r2SCAN predicts that hexagonal niobium vanadium arsenide (NbV2As3) (space group P-6m2) has a G-modulus of 85 GPa and an E-modulus of 207 GPa.
r2SCAN+rVV10 gives triclinic C9H14AgN3O5 (space group P-1) a G-modulus of 6.0 GPa, an E-modulus of 16.2 GPa, a Poisson's ratio of 0.35, a calculated density of 2.03 g/cm3, a bulk modulus (K) of 16.3 GPa and a universal elastic anisotropy index of 3.0.
r2SCAN predicts that orthorhombic yttrium nickel arsenide (Y3Ni4As4) (space group Immm) has a G-modulus of 66 GPa and an E-modulus of 168 GPa.
r2SCAN gives orthorhombic chromium germanide (CrGe) (space group Amm2) a G-modulus of 71.7 GPa, an E-modulus of 167 GPa, a Poisson's ratio of 0.16, a calculated density of 6.39 g/cm3, a bulk modulus (K) of 81.5 GPa and a universal elastic anisotropy index of 0.12.
r2SCAN predicts that tetragonal magnesium molybdenum silicide (MgMo2Si2) (space group P4/mbm) has a G-modulus of 123 GPa, an E-modulus of 302 GPa, a Poisson's ratio of 0.23, a calculated density of 6.24 g/cm3, a bulk modulus (K) of 185 GPa and a universal elastic anisotropy index of 0.03.
r2SCAN predicts that tetragonal intermetallic Ti4NiAg (space group P4/mmm) has a G-modulus of 55.7 GPa, an E-modulus of 146 GPa, a Poisson's ratio of 0.31, a calculated density of 6.27 g/cm3, a bulk modulus (K) of 131 GPa and a universal elastic anisotropy index of 1.0.
r2SCAN gives rhombohedral intermetallic HfNb3Co8 (space group R3m) a G-modulus of 88.0 GPa, an E-modulus of 230 GPa, a Poisson's ratio of 0.31, a calculated density of 9.78 g/cm3, a bulk modulus (K) of 201 GPa and a universal elastic anisotropy index of 0.57.
r2SCAN gives tetragonal intermetallic Sr2AgZn7 (space group P-4m2) a G-modulus of 16.0 GPa, an E-modulus of 43.7 GPa, a Poisson's ratio of 0.37, a calculated density of 6.02 g/cm3, a bulk modulus (K) of 55.5 GPa and a universal elastic anisotropy index of 3.2.